Simulation summary

Ga3 Ge2 Rh1 Sc3 (space group P-62m), (11-20) surface plane, top layer Ga, then 2 Sc and, on the other side, top layer 2 Ga, then RhGe2 by r²SCAN -> average surface energy 1.22 J m-2, mean direction-averaged surface stress (tensile positive) 1.0 N/m
Hf2ZnAl5 (space group Pbam) by r²SCAN -> reflection dip wavelength λ_dip 670 nm, reflectance at the local minimum of the reflection spectrum 43 %
Au2 La3 Ni7 (space group R-3m) by r²SCAN -> real part of the relative permittivity at 633 nm -1.8, imaginary relative permittivity (2nk) at 633 nm 23
Hf1 Zr2 (space group P6/mmm), (0001) plane strained biaxially by -1% by SevenNet-l3i5 (machine-learned potential) -> elastic strain energy 3.063 meV per atom, mean in-plane stress σ_∥ (positive = tensile) -2.177 GPa
CsDyZnSe3 (space group Cmcm) by r2SCAN+rVV10 -> r.m.s. amplitude of vibration of zinc parallel to the a axis at 298 K 0.113 angstrom, root-mean-square displacement of zinc atoms along b at 298 K 0.131 angstrom, square root of the c-axis mean-square displacement (MSD) of Zn at 298 K 0.100 angstrom, r.m.s. amplitude of vibration of selenium parallel to the a axis at 298 K 0.099 angstrom, root-mean-square displacement of selenium atoms along b at 298 K 0.109 angstrom, square root of the c-axis mean-square displacement (MSD) of Se at 298 K 0.100 angstrom
Ag2 Cd1 Ge1 Se2 Te2 (space group C2) by r2SCAN+rVV10 and r2SCAN -> single-crystal elastic constant C46 -1.0 GPa
Sc3Zn (space group P63/mmc) by r²SCAN -> electron population outside the atomic regions per formula unit 0.50
MgBr2 on PbBi2Te4 by r2SCAN+rVV10 with HSE06 band edges -> E_c(MgBr2) - E_c(PbBi2Te4) 2.75 eV
C12H14N4 (space group P-1) by r2SCAN+rVV10 shifted to the HSE06 gap -> E_onset (direct absorption, α = 1/μm) 3.36 eV, calculated absorption edge offset above E_g 0.16 eV, E_onset (direct absorption, α = 10/μm) 3.68 eV, optical absorption coefficient for vertical transitions at a wavelength of 589 nm 0.00 per μm, ideal solar cell efficiency for a 0.5 μm thick absorber with direct absorption only 1.8 %
Cu1 Rb2 Se4 Ta1 (space group Fddd), tantalum-site vacancy, under the most favorable growth conditions for the defect by r2SCAN+rVV10 with HSE06 band edges (remark: further charges may be stable) -> defect formation energy at the valence band maximum (q = -3) 8.73 eV
InAlAs2 (space group P3m1), (11-20) surface, 12.4 Å film by r²SCAN -> surface ionization potential (IP) 5.31 eV
Cr1 Mn2 O4 (space group C2/c), 300 K by r2SCAN+U -> median free path of the heat carriers 92 nm, κ-weighted median phonon speed 3.5 km s⁻¹, τ_median of heat-conducting phonons 22 ps
Cu2 Pd1 Sc4 Zn1 (space group R-3m) by r²SCAN -> Bader partial charge averaged over Sc sites 1.51 e, Bader partial charge averaged over Pd sites -1.94 e, Bader partial charge averaged over Cu sites -1.38 e, Bader partial charge averaged over Zn sites -1.35 e
Ba2 Ca1 N4 W1 (space group Fddd), electrons in the conduction band by HSE06 + SOC -> highest power factor normalised by the relaxation time at 300 K 12 ×10¹⁰ W/(m K² s), highest power factor normalised by the relaxation time at 600 K 27 ×10¹⁰ W/(m K² s), highest power factor normalised by the relaxation time at 900 K 33 ×10¹⁰ W/(m K² s)
Ge2 La6 Se1 Te3 (space group C2/m), (0 0 1) surface plane, top layer half a plane of Se, then La by r2SCAN+rVV10 -> average surface stress (f_xx + f_yy)/2 (positive in tension) 0.3 N/m
S1 Sb1 Y3 (space group Cmcm) by r2SCAN+rVV10 -> calculated band gap 0.00 eV
BaCaBe2(BO3)2F2 (space group P-3c1) by r²SCAN -> E_hull 0.0 meV per atom, atomization energy per atom 6.30 eV per atom, density 3.82 g/cc
SrZrO3(110) [Pm-3m]/ZnSe(110) [F-43m] heterointerface by r2SCAN+rVV10 with HSE06 band edges -> E_v(SrZrO3) - E_v(ZnSe) -2.04 eV, E_c(SrZrO3) - E_c(ZnSe) 0.47 eV
La2Al3Sn3 (space group Pmmm) by r²SCAN -> G 24.1 GPa, Young's modulus of elasticity 63.7 GPa, transverse contraction ratio 0.32, density 5.95 g/cc, B 58.2 GPa, elastic anisotropy (universal index) 1.7
BaNi9P5 (space group P63/mmc) by r²SCAN (remark: metallic, and in good metals electrons carry most of the heat) -> bulk-to-shear modulus ratio 2.19, longitudinal wave speed c_L 6.27 km s⁻¹, transverse acoustic velocity 3.34 km s⁻¹, average sound velocity 3.73 km s⁻¹, Debye temperature 472 K, lower limit of lattice thermal conductivity 1.3 W/m-K
C2H10BN (space group P2_1/c), pressurized to 3 GPa by HSE06+BSE -> E_B of the lowest-lying direct exciton 1.388 eV, energy of the lowest optically active exciton 6.542 eV, refractive index at 589 nm including excitonic effects 1.724
Cu1 Ga1 O6 W2 (space group R3) by rev-vdW-DF2 -> N(E) within ~0.2 eV of E_F 0.523 states/eV per atom
hexagonal WC (space group P-6m2), +3% biaxial strain in the (11-20) plane by PBEsol -> calculated band gap 0.00 eV; vs lab value: unstrained WC (P-6m2): band gap = 0 eV (a metal, no gap)
SrAuCuSi2 (space group I-4m2), Ni substituting for Cu, 1 in 5 by HSE06 (remark: doubtful: it includes the strain energy of another functional's geometry) -> ΔE_sub -0.21 eV
As4 Fe1 (space group C2/m), 300 K by r²SCAN -> median free path of the heat carriers 68 nm, κ-weighted median phonon speed 2.8 km s⁻¹, τ_median of heat-conducting phonons 24 ps
Cs1 S8 Tb5 (space group C2/m) by r2SCAN+rVV10 (remark: 4f levels left out) -> E_hull 30 meV per atom, density 5.17 g/cc
rock salt HfC, neutral hafnium-site vacancy, Hf-rich by r²SCAN -> E_f (unrelaxed) 10.50 eV
Ge1 Li2 P2 (space group I-42d), (1 1 0) surface plane by r²SCAN -> specific surface energy 0.56 J m-2
Ba1 Ge1 Ir1 Sn1 (space group P4/nmm) by PET-MAD-S 1.6 (machine-learned potential) -> E_form -0.61 eV per atom
Ca1 Lu2 O4 (space group Cmcm) by PBEsol -> lowest zone-center optical phonon frequency (negative if imaginary) 34.24 cm-1, mean high-frequency relative permittivity 4.350, mean phonon thermal conductivity κ_ph at a temperature of 300 K 6.138 W/m-K, Tr(κ_L)/3 at 300 K with zero isotopic mass variance 6.152 W/m-K, static refractive index n(0) averaged over directions 2.086
half-Heusler YPtSb, (1 0 0) surface plane, top layer half a plane of Pt, then YSb by r²SCAN -> calculated electronic band gap of the surface 0.00 eV
Ag1 Mg1 O6 Pt2 (space group Cmmm) by r²SCAN -> antiferromagnetic transition temperature 29 K, mean-field transition temperature T_MF 35 K, Curie-Weiss temperature θ_CW 16 K, magnon bandwidth W 36 meV, largest spin-wave velocity 7.8 km s⁻¹, slowest spin-wave velocity v_sw 2.7 km s⁻¹